We ran r2SCAN+SOC on Ca5Ge2N6 (C2/m) and found that its hole-band spin splitting is 0.00 meV, its linear-in-k valence-band spin-splitting parameter is 0.00 eV Å, its spin splitting of the conduction band is 0.00 meV and its spin-splitting coefficient α_CB is 0.00 eV Å. When monoclinic LiSbSiO5 (C2/c, No. 15) is calculated with r2SCAN+SOC, the hole-band spin splitting is 0.00 meV, the linear-in-k valence-band spin-splitting parameter is 0.00 eV Å, the spin splitting of the conduction band is 0.00 meV and the spin-splitting coefficient α_CB is 0.00 eV Å. When orthorhombic Sr2CaAlO4F (Fmmm, No. 69) is calculated with r2SCAN+SOC, the hole-band spin splitting is 0.00 meV, the linear-in-k valence-band spin-splitting parameter is 0.00 eV Å, the spin splitting of the conduction band is 0.00 meV and the spin-splitting coefficient α_CB is 0.00 eV Å. We ran r2SCAN+SOC on NaMg(SO4)F·2H2O (P21/m) and found that its hole-band spin splitting is 0.00 meV, its linear-in-k valence-band spin-splitting parameter is 0.00 eV Å, its spin splitting of the conduction band is 0.00 meV and its spin-splitting coefficient α_CB is 0.00 eV Å. We ran r2SCAN+SOC on monoclinic KHBr (C2/m, No. 12) and found that its hole-band spin splitting is 0.00 meV, its linear-in-k valence-band spin-splitting parameter is 0.00 eV Å, its spin splitting of the conduction band is 0.00 meV and its spin-splitting coefficient α_CB is 0.00 eV Å. When orthorhombic antimony tetroxide (Pna21, No. 33) is calculated with r2SCAN+SOC, the hole-band spin splitting is 0.00 meV and the spin splitting of the conduction band is 0.00 meV. We ran r2SCAN+SOC on orthorhombic lutetium scandate (Pnma, No. 62) and found that its hole-band spin splitting is 0.00 meV, its linear-in-k valence-band spin-splitting parameter is 0.00 eV Å, its spin splitting of the conduction band is 0.00 meV and its spin-splitting coefficient α_CB is 0.00 eV Å. When monoclinic Ba4As2ICl (P2/m, No. 10) is calculated with r2SCAN+SOC, the hole-band spin splitting is 0.00 meV, the linear-in-k valence-band spin-splitting parameter is 0.00 eV Å, the spin splitting of the conduction band is 0.00 meV and the spin-splitting coefficient α_CB is 0.00 eV Å. We ran r2SCAN+SOC on monoclinic Sr2GeAs2 (P21/c, No. 14) and found that its hole-band spin splitting is 0.00 meV, its linear-in-k valence-band spin-splitting parameter is 0.00 eV Å, its spin splitting of the conduction band is 0.00 meV and its spin-splitting coefficient α_CB is 0.00 eV Å. We ran r2SCAN+SOC on monoclinic CaScAlSiO6 (P21/c, No. 14) and found that its hole-band spin splitting is 0.00 meV, its linear-in-k valence-band spin-splitting parameter is 0.00 eV Å, its spin splitting of the conduction band is 0.00 meV and its spin-splitting coefficient α_CB is 0.00 eV Å. When monoclinic Tl2OsO2F4 (C2/m, No. 12) is calculated with r2SCAN+SOC, the hole-band spin splitting is 0.00 meV, the linear-in-k valence-band spin-splitting parameter is 0.00 eV Å, the spin splitting of the conduction band is 0.00 meV and the spin-splitting coefficient α_CB is 0.00 eV Å. When triclinic SbCl2F5 (P-1, No. 2) is calculated with r2SCAN+SOC, the hole-band spin splitting is 0.00 meV, the linear-in-k valence-band spin-splitting parameter is 0.00 eV Å, the spin splitting of the conduction band is 0.00 meV and the spin-splitting coefficient α_CB is 0.00 eV Å. When tetragonal ZnIn2F4 (I4/mmm, No. 139) is calculated with r2SCAN+SOC, the hole-band spin splitting is 0.00 meV, the linear-in-k valence-band spin-splitting parameter is 0.00 eV Å, the spin splitting of the conduction band is 0.00 meV and the spin-splitting coefficient α_CB is 0.00 eV Å. When orthorhombic C5H7N3 (P212121, No. 19) is calculated with r2SCAN+SOC, the hole-band spin splitting is 0.00 meV and the spin splitting of the conduction band is 0.00 meV. When C16H21ClNRu (P-1) is calculated with r2SCAN+SOC, the hole-band spin splitting is 0.00 meV, the linear-in-k valence-band spin-splitting parameter is 0.00 eV Å, the spin splitting of the conduction band is 0.00 meV and the spin-splitting coefficient α_CB is 0.00 eV Å. We ran r2SCAN+SOC on rhombohedral Rb2BaP2O7 (R32, No. 155) and found that its hole-band spin splitting is 0.00 meV and its spin splitting of the conduction band is 0.00 meV. We ran r2SCAN+SOC on monoclinic Sr2PbCdCl8 (P2/m, No. 10) and found that its hole-band spin splitting is 0.00 meV, its linear-in-k valence-band spin-splitting parameter is 0.00 eV Å, its spin splitting of the conduction band is 0.00 meV and its spin-splitting coefficient α_CB is 0.00 eV Å. When orthorhombic TlGaOS (Pca21, No. 29) is calculated with r2SCAN+SOC, the hole-band spin splitting is 0.00 meV and the spin splitting of the conduction band is 48 meV. When monoclinic K2Pb2Te2S (C2/m, No. 12) is calculated with r2SCAN+SOC, the hole-band spin splitting is 0.00 meV, the linear-in-k valence-band spin-splitting parameter is 0.00 eV Å, the spin splitting of the conduction band is 0.00 meV and the spin-splitting coefficient α_CB is 0.00 eV Å. When Sr2ZnSe3 (Pnma) is calculated with r2SCAN+SOC, the hole-band spin splitting is 0.00 meV, the linear-in-k valence-band spin-splitting parameter is 0.00 eV Å, the spin splitting of the conduction band is 0.00 meV and the spin-splitting coefficient α_CB is 0.00 eV Å. We ran r2SCAN+SOC on orthorhombic CeS3 (Cmcm, No. 63) and found that its hole-band spin splitting is 0.00 meV, its linear-in-k valence-band spin-splitting parameter is 0.00 eV Å, its spin splitting of the conduction band is 0.00 meV and its spin-splitting coefficient α_CB is 0.00 eV Å. When ε-magnesium hydroxyphosphate is calculated with r2SCAN+SOC, the hole-band spin splitting is 0.00 meV, the linear-in-k valence-band spin-splitting parameter is 0.00 eV Å, the spin splitting of the conduction band is 0.00 meV and the spin-splitting coefficient α_CB is 0.00 eV Å. When monoclinic Sr6AsP2Cl3 (C2/m, No. 12) is calculated with r2SCAN+SOC, the hole-band spin splitting is 0.00 meV, the linear-in-k valence-band spin-splitting parameter is 0.00 eV Å, the spin splitting of the conduction band is 0.00 meV and the spin-splitting coefficient α_CB is 0.00 eV Å. We ran r2SCAN+SOC on Rb3K3CaBr8 (R-3m) and found that its hole-band spin splitting is 0.00 meV, its linear-in-k valence-band spin-splitting parameter is 0.00 eV Å, its spin splitting of the conduction band is 0.00 meV and its spin-splitting coefficient α_CB is 0.00 eV Å.